CuGe<sub>2</sub>LaMg in I-4m2, tetragonal by DFT-r2SCAN => EFG tensor eigenvalue V<sub>zz</sub> for Ge 10.9 ×10²¹ V/m², EFG asymmetry parameter η at the Ge site 0.69, modulus of the germanium nuclear quadrupole coupling e²Qq/h 51.6 MHz, position of the highest-frequency peak in the germanium NQR spectrum 8.26 MHz
Ba<sub>2</sub>GeS<sub>2</sub>Te<sub>2</sub> in P2<sub>1</sub>/m, monoclinic by r2SCAN+rVV10 => EFG tensor eigenvalue V<sub>zz</sub> for Ge 1.69 ×10²¹ V/m², EFG asymmetry parameter η at the Ge site 0.10, modulus of the germanium nuclear quadrupole coupling e²Qq/h 8.02 MHz, position of the highest-frequency peak in the germanium NQR spectrum 1.34 MHz, EFG tensor eigenvalue V<sub>zz</sub> for S 13.2 ×10²¹ V/m², EFG asymmetry parameter η at the S site 0.05
K3Na4Si3(BF4)F18 in Imm2 by DFT-r2SCAN => EFG tensor eigenvalue V<sub>zz</sub> for B -0.06 ×10²¹ V/m², EFG asymmetry parameter η at the B site 0.13, modulus of the boron nuclear quadrupole coupling e²Qq/h 0.059 MHz, position of the highest-frequency peak in the boron NQR spectrum 0.030 MHz
CaInSn in P63/mmc by DFT-r2SCAN => EFG tensor eigenvalue V<sub>zz</sub> for In 5.75 ×10²¹ V/m², EFG asymmetry parameter η at the In site 0.00, modulus of the indium nuclear quadrupole coupling e²Qq/h 107 MHz, position of the highest-frequency peak in the indium NQR spectrum 17.9 MHz, EFG tensor eigenvalue V<sub>zz</sub> for Sn -5.68 ×10²¹ V/m², EFG asymmetry parameter η at the Sn site 0.00
As<sub>2</sub>MnRa<sub>2</sub> in Ibam, orthorhombic by r2SCAN+rVV10 => EFG tensor eigenvalue V<sub>zz</sub> for As -1.01 ×10²¹ V/m², EFG asymmetry parameter η at the As site 0.87, modulus of the arsenic nuclear quadrupole coupling e²Qq/h 7.62 MHz, position of the highest-frequency peak in the arsenic NQR spectrum 4.26 MHz
Sr2Cu3O2Se2 in I4/mmm by DFT-r2SCAN => EFG tensor eigenvalue V<sub>zz</sub> for Sr -0.55 ×10²¹ V/m², EFG asymmetry parameter η at the Sr site 0.00, modulus of the strontium nuclear quadrupole coupling e²Qq/h 4.02 MHz, position of the highest-frequency peak in the strontium NQR spectrum 0.670 MHz, EFG tensor eigenvalue V<sub>zz</sub> for O 10.7 ×10²¹ V/m², EFG asymmetry parameter η at the O site 0.36
F<sub>9</sub>Li<sub>2</sub>Rb<sub>3</sub>Ti in P-3m1, trigonal by DFT-r2SCAN => EFG tensor eigenvalue V<sub>zz</sub> for Li 0.24 ×10²¹ V/m², EFG asymmetry parameter η at the Li site 0.00, modulus of the lithium nuclear quadrupole coupling e²Qq/h 0.229 MHz, position of the highest-frequency peak in the lithium NQR spectrum 0.114 MHz, EFG tensor eigenvalue V<sub>zz</sub> for Ti 0.135 ×10²¹ V/m², EFG asymmetry parameter η at the Ti site 0.00
Rh<sub>4</sub>SrZn<sub>8</sub> in I4/mmm, tetragonal by DFT-r2SCAN => EFG tensor eigenvalue V<sub>zz</sub> for Sr 4.72 ×10²¹ V/m², EFG asymmetry parameter η at the Sr site 0.00, modulus of the strontium nuclear quadrupole coupling e²Qq/h 34.8 MHz, position of the highest-frequency peak in the strontium NQR spectrum 5.80 MHz, EFG tensor eigenvalue V<sub>zz</sub> for Rh -12.6 ×10²¹ V/m², EFG asymmetry parameter η at the Rh site 0.23
O<sub>3</sub>Rb<sub>4</sub>Sn in Cc, monoclinic by r2SCAN+rVV10 => EFG tensor eigenvalue V<sub>zz</sub> for Sn -14.5 ×10²¹ V/m², EFG asymmetry parameter η at the Sn site 0.25
SnSr<sub>5</sub>Te<sub>6</sub> in C2/m, monoclinic by r2SCAN+rVV10 => EFG tensor eigenvalue V<sub>zz</sub> for Sn -0.192 ×10²¹ V/m², EFG asymmetry parameter η at the Sn site 0.24
BiPdSe in P213 by DFT-r2SCAN => EFG tensor eigenvalue V<sub>zz</sub> for Bi 64.1 ×10²¹ V/m², EFG asymmetry parameter η at the Bi site 0.00, modulus of the bismuth nuclear quadrupole coupling e²Qq/h 654 MHz, position of the highest-frequency peak in the bismuth NQR spectrum 109 MHz, EFG tensor eigenvalue V<sub>zz</sub> for Se 4.10 ×10²¹ V/m², EFG asymmetry parameter η at the Se site 0.00
BCeNi<sub>4</sub> in P6/mmm, hexagonal by DFT-r2SCAN => EFG tensor eigenvalue V<sub>zz</sub> for B -0.48 ×10²¹ V/m², EFG asymmetry parameter η at the B site 0.00, modulus of the boron nuclear quadrupole coupling e²Qq/h 0.468 MHz, position of the highest-frequency peak in the boron NQR spectrum 0.234 MHz